Simulation summary

Within TPSS, CVW (P3m1, no. 156) is found to have a volume of the conventional unit cell (Z = 1) of 34.80 Å³. α-NaFeO2-type potassium bismuth disulfide was studied in MACE-MPA-0 (machine-learned potential), where its conventional cell volume (hexagonal axes, 12 atoms) equals 335.4 Å³. Within rVV10, Ga2GeTe4 (R3m, no. 160) is found to have a unit-cell volume (hexagonal axes, Z = 3) of 599.4 Å³. Within HSE06+D3, InKSe2 (I-42d, no. 122) is found to have a cell volume V of 485.0 Å³ and a number of formula units Z of 4. Within DFT-r2SCAN, Mg6Ni6Y (Immm, no. 71) is found to have a unit-cell volume of 396.2 Å³ and a number of atoms in the cell of 26. Within SevenNet-l3i5 (machine-learned potential), Cu2HgS2Se2Sn (C2, no. 5) is found to have a cell volume (Z = 2) of 378.5 Å³. F32Ge7Hf3TcTi (P1, no. 1) was studied in r2SCAN+rVV10, where its cell volume equals 623.9 Å³ and its number of atoms in the cell equals 44. SrPd3Ge (Imma) was studied in DFT-HSE06, where its unit cell volume equals 419.5 Å³ and its number of atoms in the cell equals 20. copper(I) perrhenate (C2/c, no. 15) was studied in r2SCAN+rVV10, where its conventional cell volume equals 280.6 Å³ and its number of atoms in the cell equals 24. Within DFT-PBEsol, In2SiS (R-3m) is found to have a unit cell volume (hexagonal axes, Z = 3) of 255.8 Å³. Mg4TeSe3 (I-42m) was studied in HSEsol, where its unit cell volume equals 440.2 Å³ and its number of formula units Z equals 2. Ca12H4O20Si3 (P-4, no. 81) was studied in DFT-PBEsol, where its conventional cell volume (Z = 1) equals 468.4 Å³.